Calculations on monoclinic WO$_{3}$ (P2$_{1}$/c) (without spin polarization) with r²SCAN yield an energy of formation of -2.31 eV per atom. In experiments on WO3 (yellow, P21/c), the formation enthalpy is -2.177 eV/atom (298 K). Calculations on CsK$_{2}$In$_{3}$Br$_{6}$ (C2/m) with r²SCAN+rVV10 yield a hole mass (along b) of 0.61 m_e, a hole mass (along c) of 1.5 m_e and a hole mass (normal to the bc plane) of 31 m_e. Calculations on bcc Nb (100)/cubic ZrN (100) with r²SCAN+rVV10 yield a work of separation of 4.57 J/m², a shortest distance across of 2.19 Å and a contact potential of 1.63 eV. With r²SCAN, we obtain for Ag2O3 (Fdd2) a rms displacement at 298 K (Ag, a) of 0.068 Å, a rms displacement at 298 K (Ag, b) of 0.066 Å, a rms displacement at 298 K (Ag, c) of 0.084 Å, a rms displacement at 298 K (O, a) of 0.084 Å, a rms displacement at 298 K (O, b) of 0.087 Å and a rms displacement at 298 K (O, c) of 0.094 Å. Calculations on the (0001) surface of 1T-NbTe2 (P-3m1) with RPBE yield an adsorption energy of H by RPBE of 0.77 eV, an adsorption energy of OH by RPBE of 1.61 eV and an adsorption energy of H less that of OH by RPBE of -0.83 eV. With r²SCAN+rVV10, we obtain for Ba$_{2}$Mg$_{3}$AgBi$_{4}$ (P-4m2) (remark: elastically unstable) a density of 6.94 g/cm³. Calculations on Pa$_{2}$OsSi$_{2}$ (Immm) with r²SCAN yield an interband ε2 (0.5 eV) of 75, an interband ε2 (0.75 eV) of 57, an interband ε2 (1 eV) of 46, an interband ε2 (1.25 eV) of 41, an interband ε2 (1.5 eV) of 31 and an interband ε2 (2 eV) of 22. Calculations on La4CoSi (P-1) with r²SCAN yield a mean Bader basin volume (La) of 29.7 Å³, a mean Bader basin volume (Co) of 22.2 Å³ and a mean Bader basin volume (Si) of 35.2 Å³. Calculations on D022 VAl$_{3}$ (I4/mmm) with PBEsol yield a volume of 14.4 Å³ per atom. With PBEsol, we obtain for ordered AlSe$_{0.5}$S$_{0.5}$ (Pmn2$_{1}$) a bulk modulus of 31 GPa. With r²SCAN, we obtain for Zr$_{5}$GaSb$_{2}$ (I4/mcm) an electrons per atom (filled shells, Zr 4d) of 3.2, a band centre from the Fermi level (filled shells, Zr 4d) of -1.71 eV, an electrons per atom (filled shells, Ga 4s) of 1.1, a band centre from the Fermi level (filled shells, Ga 4s) of -6.71 eV, an electrons per atom (filled shells, Ga 4p) of 2.4 and a band centre from the Fermi level (filled shells, Ga 4p) of -2.43 eV. Calculations on hole transport in ordered SnTe$_{0.75}$Se$_{0.25}$ (Cmmm) with HSE06 + SOC yield a highest power factor over relaxation time (with a coefficient of at least 100 microvolt per K, 600 K) of 66 ×10¹⁰ W/(m K² s).